Calculated properties

Q: What does HISS give for the (110) surface of YHf2Rh3 (P4/mmm) (9.1 Å film)?
A: The N(E) within ~0.2 eV of E<sub>F</sub> is 0.489 states/eV per atom.

Q: What does r2SCAN meta-GGA give for Zn3Ga7 (C2/m)?
A: The imaginary part of the interband dielectric function at 0.5 eV is 180, the imaginary part of the interband dielectric function at 0.75 eV is 101, the imaginary part of the interband dielectric function at 1 eV is 87, the imaginary part of the interband dielectric function at 1.25 eV is 63, the imaginary part of the interband dielectric function at 1.5 eV is 39 and the imaginary part of the interband dielectric function at 2 eV is 16.

Task: estimate the r2SCAN+rVV10 result for K<sub>5</sub>AgI<sub>4</sub> (I4/mmm).
Answer: silver electric field gradient (V<sub>zz</sub>) 0.34 ×10²¹ V/m² and EFG asymmetry parameter η at the Ag site 0.00

Q: What does r2SCAN meta-GGA give for the (001) facet of ordered In<sub>0.5</sub>Al<sub>0.5</sub>P (I-42d) (terminated by a half-occupied layer of InAl over 2 P)?
A: The mean surface excess energy per unit area is 1.23 J m-2, the unoccupied surface-state position below the conduction band edge is 0.50 eV and the isotropic part of the mean tensile surface stress is 0.0 N/m.

Task: estimate the r2SCAN meta-GGA result for a neutral bismuth interstitial in Bi<sub>2</sub>InSe<sub>4</sub>I (C2/m) (simulation box of 24 atoms).
Answer: maximum atomic displacement in the host lattice 1.639 Å

Q: What does r2SCAN+U give for YCrO<sub>4</sub> (P2<sub>1</sub>/c)?
A: The electron DOS mass m<sub>de</sub> is 7.2 m0, the CB effective density of states at 300 K is 4.8e+20 cm^-3, the energy offset of the next same-spin conduction band is 0.00 eV, the absolute energy difference between the majority- and minority-spin conduction band edges is 0.91 eV, the m<sub>h</sub>* is 3.7 m0 and the m*<sub>DOS</sub>,h is 5.6 m0.

Task: estimate the r2SCAN meta-GGA result for Y<sub>2</sub>CoIn<sub>8</sub> (P4/mmm).
Answer: elastic shear modulus 35.6 GPa, Young's modulus E 90.3 GPa, negative ratio of transverse to axial strain 0.27, volumetric mass density 7.61 g/cm³, K 65.4 GPa and universal anisotropy index A^U 0.09

Task: estimate the r2SCAN meta-GGA result for MgAgAs-type ErPtSb.
Answer: Sb 5p orbital occupancy per atom 3.6 and mean energy of the filled antimony 5p states measured from the valence band edge -3.64 eV